Formula, Symmetry, System, Method, Result
In2Au5Sb2, P-1, 121Sb Mössbauer effect, r2SCAN meta-GGA, isomeric shift of Sb referred to InSb -1.74 mm/s; quadrupole coupling eQV_zz at the Sb site 0.84 mm/s
Au6Pd12Sb, R-3, 121Sb Mössbauer effect, r2SCAN meta-GGA, isomeric shift of Sb referred to InSb 1.87 mm/s; quadrupole coupling eQV_zz at the Sb site -0.39 mm/s; main component Vzz of the EFG tensor at Sb 0.88 ×10²¹ V/m²; EFG asymmetry parameter η at the Sb site 0.00
Mg2RaSb2, P-3m1, 121Sb Mössbauer effect, r²SCAN+rVV10, isomeric shift of Sb referred to InSb 1.39 mm/s; quadrupole coupling eQV_zz at the Sb site 0.33 mm/s; main component Vzz of the EFG tensor at Sb -0.75 ×10²¹ V/m²; EFG asymmetry parameter η at the Sb site 0.00
Ba3SbO, Cmcm, 121Sb Mössbauer effect, r²SCAN+rVV10, isomeric shift of Sb referred to InSb 1.19 mm/s; quadrupole coupling eQV_zz at the Sb site 0.96 mm/s; main component Vzz of the EFG tensor at Sb -2.19 ×10²¹ V/m²; EFG asymmetry parameter η at the Sb site 0.63
InNi5Sb, P4/mmm, 121Sb Mössbauer effect, r2SCAN meta-GGA, isomeric shift of Sb referred to InSb 2.39 mm/s; quadrupole coupling eQV_zz at the Sb site 1.39 mm/s; main component Vzz of the EFG tensor at Sb -3.17 ×10²¹ V/m²; EFG asymmetry parameter η at the Sb site 0.00
Ca5Pt2Sb, I4/mcm, 121Sb Mössbauer spectrum, r2SCAN meta-GGA, isomeric shift of Sb referred to InSb 1.13 mm/s; quadrupole coupling eQV_zz at the Sb site -1.10 mm/s; main component Vzz of the EFG tensor at Sb 2.51 ×10²¹ V/m²; EFG asymmetry parameter η at the Sb site 0.00
BiYb2BaNa3Sb2, Amm2, 121Sb Mössbauer effect, r²SCAN+rVV10, isomeric shift of Sb referred to InSb 1.41 mm/s; quadrupole coupling eQV_zz at the Sb site 1.30 mm/s; main component Vzz of the EFG tensor at Sb -2.95 ×10²¹ V/m²; EFG asymmetry parameter η at the Sb site 0.21
Cu4BaSbP2, P4/mmm, 121Sb Mössbauer effect, r2SCAN meta-GGA, isomeric shift of Sb referred to InSb 0.35 mm/s; quadrupole coupling eQV_zz at the Sb site 0.73 mm/s; main component Vzz of the EFG tensor at Sb -1.67 ×10²¹ V/m²; EFG asymmetry parameter η at the Sb site 0.00